Crystal & Space group & Functional & Result \\
\hline
PbSiO3 & P2/c & vdW-DF2 & volume of the conventional unit cell (60 atoms) 964.8 Å³ \\
cubic tin(IV) oxide & Fd$\bar{3}$m & PET-MAD-S 1.6 (machine-learned potential) & volume of the conventional unit cell 681.7 Å³; number of formula units Z 8; volume per atom 28.40 Å³ \\
tetragonal ScVSi & P4/nmm & r²SCAN+D3(BJ) & volume of the conventional unit cell (Z = 2) 97.51 Å³ \\
orthorhombic SnPbSi$_2$O$_8$ & Cmm2 & PET-OMAD-S (machine-learned potential) & volume of the conventional unit cell (24 atoms) 247.1 Å³ \\
cubic Bi$_3$InN$_4$ & Pm$\bar{3}$m & PET-MAD-S 1.6 (machine-learned potential) & volume of the conventional unit cell (Z = 1) 125.4 Å³ \\
monoclinic Fe$_3$Ni$_3$Se$_4$ & Cm & DFT-PBEsol & volume of the conventional unit cell 314.2 Å³; number of formula units Z 2 \\
tetragonal AgZnVS$_4$ & I$\bar{4}$ & DFT (r2SCAN) & volume of the conventional unit cell 319.4 Å³; number of atoms in the cell 14; volume per atom 22.81 Å³ \\
cubic Co$_3$Cu & Pm$\bar{3}$m & RPBE & volume of the conventional unit cell 46.15 Å³; number of formula units Z 1 \\
rhombohedral Ir$_4$Sb$_3$AsS$_4$ & R3 & DFT (r2SCAN) & volume of the conventional unit cell (hexagonal axes, 36 atoms) 652.9 Å³; volume per atom 18.14 Å³ \\
trigonal CdZnSSe & P3m1 & DFT (LDA) & volume of the conventional unit cell 182.4 Å³; number of formula units Z 2 \\
rhombohedral Bi$_2$Te$_2$Se & R$\bar{3}$m & PET-OMat-S+D3(BJ) (machine-learned potential) & volume of the conventional unit cell (hexagonal axes, Z = 3) 474.3 Å³ \\
orthorhombic LuGa$_2$N$_3$ & Imm2 & DFT (r2SCAN) & volume of the conventional unit cell (Z = 2) 155.6 Å³; volume per atom 12.97 Å³ \\